Calculated properties

Formula	Space group	Functional	Result
Cu2HgS	No. 122	hybrid DFT (HSE06)	theoretical Eg (direct) 1.39 eV; theoretical Eg (with SOC) 1.29 eV; theoretical smallest same-k valence-to-conduction gap with SOC 1.29 eV
FrTiPo2	No. 15	r2SCAN+rVV10	hull distance 0.0 meV atom⁻¹; crystal density 6.51 g/cm³; formation energy per atom including spin-orbit coupling -0.721 eV atom⁻¹
K5TbCu8F32	P422	hybrid DFT (HSE06)	crystal density 3.39 g/cm³; signed distance to the hull of all other phases (positive above) 33 meV atom⁻¹
interface between Nb(110) and Ti2N(101)	-	r2SCAN+rVV10	work of separation (WoS) 3.58 J m-2; interfacial work of adhesion (bounded above by 2γ of the metal) 3.58 J m-2; wetting angle θ 63.6 degrees; interfacial separation 1.89 angstrom